According to r²SCAN shifted to the HSE06 gap, Cr3GeNa3Se8 in R-3m has a refractive index in the long-wavelength limit of 2.98, an electronic contribution to the dielectric constant of 8.88, a real part of the complex refractive index at 589 nm of 3.68, an optical birefringence (λ → ∞) of 0.537, a refractive-index anisotropy at 589 nm of 1.043 and a direct absorption onset at α = 1 μm⁻¹ of 0.71 eV.
According to r²SCAN+U shifted to the HSE06 gap, O8P2V3 in P-1 has a refractive index in the long-wavelength limit of 1.77, an electronic contribution to the dielectric constant of 3.14, a real part of the complex refractive index at 589 nm of 1.80, an optical birefringence (λ → ∞) of 0.028, a refractive-index anisotropy at 589 nm of 0.029 and an Abbe's number of 41.
According to r²SCAN shifted to the HSE06 gap, CsCd(SCN)3 in P21/c has a refractive index in the long-wavelength limit of 1.86, an electronic contribution to the dielectric constant of 3.45, a real part of the complex refractive index at 589 nm of 1.91, an optical birefringence (λ → ∞) of 0.272, a refractive-index anisotropy at 589 nm of 0.307 and an Abbe's number of 22.
According to r²SCAN shifted to the HSE06 gap, ClNaO2 in C2/c has a refractive index in the long-wavelength limit of 1.65, an electronic contribution to the dielectric constant of 2.71, a real part of the complex refractive index at 589 nm of 1.67, an optical birefringence (λ → ∞) of 0.383, a refractive-index anisotropy at 589 nm of 0.404 and an Abbe's number of 42.